DFT results

PBE0 predicts that the (S_O–Ta_Hf) defect complex in monoclinic HfO2 (space group P2_1/c, no. 14) (remark: some electrons of S_O–Ta_Hf(-2) may be the host's own; a level of S_O–Ta_Hf may be missing) has a binding energy (positive if they attract) (S_O(-1) + Ta_Hf(-1) → S_O–Ta_Hf(-2)) of 0.63 eV. r2SCAN with spin–orbit coupling gives holes in CaMgZnF6 (space group P-31c) (remark: The holes are so heavy that they may hop rather than move in bands, which the calculation assumes) a Seebeck coefficient at 300 K (doping 1e+18 per cm³) of 830 μV/K, a Seebeck coefficient at 300 K (doping 1e+19 per cm³) of 632 μV/K, a Seebeck coefficient at 300 K (doping 1e+20 per cm³) of 434 μV/K and a Seebeck coefficient at 300 K (doping 1e+21 per cm³) of 238 μV/K. r2SCAN+rVV10 gives NaTl3Ce2Se6 (space group C2/m, no. 12) a distance to the next valence band of 0.40 eV. r2SCAN+rVV10 predicts that PbAc2I2 (space group R-3m, no. 166) has an electron density of states mass of 1.6 m_e, an effective density of conduction states at 300 K of 5.1e+19 per cm³, a distance to the next conduction band of 1.43 eV, a hole mass of 1.6 m_e, a hole density of states mass of 3.5 m_e and an effective density of valence states at 300 K of 1.6e+20 per cm³. DFT-r2SCAN predicts that LaMgNi2 (space group P6_3/mmc, no. 194) has a nearest neighbours (Mg–Ni) of 2.57 Å and a nearest neighbours (La–Ni) of 2.74 Å. DFT-r2SCAN gives Ca3Pd3Ge (space group Cmcm, no. 63) a formation energy of -0.72 eV/atom. DFT-r2SCAN predicts that Pd5AuP (space group P4/mmm) has a reflectance (450 nm) of 51 %, a reflectance (550 nm) of 55 %, a reflectance (633 nm) of 58 % and a reflectance (650 nm) of 58 %. r2SCAN+rVV10 gives CsGdBeTe3 (space group Cmcm, no. 63) an electron effective mass of 0.79 m_e. phonons at Γ and the response to a field (r2SCAN+rVV10) gives TlBiTeSe (space group R3m, no. 160) (temperature: 300, bands: hse06, carriers: holes, doping: 19) a static permittivity, as AMSET was given it of 81.0 and a polar phonon's effective energy of 16 meV. HSE06 with spin–orbit coupling gives GeO (space group Pmn21) a undoped Seebeck coefficient with scattering by density of states (900 K) of 202 μV/K. DFT-r2SCAN gives LaRu2Cu2C (space group P4/mmm, no. 123) a density of 8.716 g/cm³, a mean distance to the nearest neighbour of 2.279 Å, a lattice constant a of 4.051 Å, a lattice constant c of 5.573 Å and a mean distance from the Cu site to its 5 nearest neighbours of 2.538 Å. r2SCAN+rVV10 predicts that rhombohedral Sr2NBr(10-14) on top of wurtzite-stannite Cu2ZnSiS4(010) has a work of separation of 0.72 J/m², a shortest distance across of 1.81 Å and an interface dipole of -1.36 eV.